Simulation summary

Y2Ni4GeSb3 (P-4m2) by r2SCAN -> optical absorption per unit volume of a small spherical particle in water between 400 and 700 nm 17 μm²/μm³, optical absorption per unit volume of a small spherical particle in water between 700 and 1350 nm 7.4 μm²/μm³
orthorhombic tridymite (SiO₂) (#20), +5.4% shear strain between [001] and [100] by HSE06 (remark: doubtful) -> hole effective mass (harmonic mean over directions) 2.056 m_0
RuMnCaO₆ (#149) by r²SCAN+U -> calculated electronic band gap 0.00 eV
CsCeCuS3 (Cmcm) by r²SCAN+rVV10 -> square root of the per-axis mean-square displacement (MSD) of Cs at 0 K 0.047 Å, square root of the per-axis mean-square displacement (MSD) of Ce at 0 K 0.035 Å, square root of the per-axis mean-square displacement (MSD) of Cu at 0 K 0.051 Å, square root of the per-axis mean-square displacement (MSD) of S at 0 K 0.052 Å
Ba2Bi (I4/mmm), (100) surface, 7.8 Å film by r2SCAN -> surface energy γ 0.46 J m⁻²
GaMn₆MgGe₅ (#8) by r2SCAN -> ρ × λ (worst axis) 50.2 ×10⁻¹⁶ Ω m²
MnMgO₂ (#123) by PBEsol (remark: not the ground state) -> formation energy from the elements -2.00 eV/atom
Ta₂Ca₃O₃Se₄ (#173) by HSE06 -> calculated electronic band gap 0.00 eV
K2NaZnH5 (I4/mcm) by r2SCAN -> energy separation between the two highest valence bands 0.00 eV
FeSc₅ (#2) by r2SCAN -> cell parameter a 3.247 Å, unit-cell parameter b 5.806 Å, unit-cell parameter c 7.730 Å, volumetric mass density 3.592 g/cm³, average nearest-neighbor distance 2.759 Å, mean nearest-neighbour (NN) distance of iron for a coordination number of 8 2.698 Å
Sm3TlC (Pm-3m) by r2SCAN -> Im ε_inter at ħω = 3 eV 13, Im ε_inter at ħω = 5 eV 6.9
U₂YRb₃Se₆ (#12) by r²SCAN+rVV10 shifted to the HSE06 gap -> calculated optical absorption onset relative to Eg 0.00 eV, E_onset (direct absorption, α = 10/μm) 1.47 eV, 589 nm absorption coefficient due to k-conserving transitions 13 per μm, η_max of an ideal 0.5 μm thick solar cell (direct transitions only) 32.6 %
TiO₂ (#12) by PBEsol -> low-frequency dielectric constant 55.2 [measured: TiO2 (phase not stated): static permittivity = 100 (same at 1 MHz)]
RuSr₂H₆ (#225) by r2SCAN -> average atomic basin volume of strontium from Bader analysis 18.3 Å³, average atomic basin volume of ruthenium from Bader analysis 17.2 Å³, average atomic basin volume of hydrogen from Bader analysis 9.3 Å³
PdBr₂ (#58), temperature: 600, bands: hse06, doping: 19 by Boltzmann transport with scattering in proportion to the density of states (r²SCAN's bands fitted to HSE06's, with spin-orbit coupling) -> thermopower at n = 10¹⁹ cm⁻³ and T = 600 K with a scattering rate proportional to the density of states -623 μV K⁻¹, thermopower at 600 K for 10¹⁹ cm⁻³ hole doping with a scattering rate proportional to the density of states 427 μV K⁻¹
CdTmCsTe₃ (#63), on the r2SCAN+rVV10 structure by CAM-B3LYP (remark: 4f levels left out) -> calculated electronic band gap 4.74 eV [measured: band gap = 2.01 eV (orthorhombic)]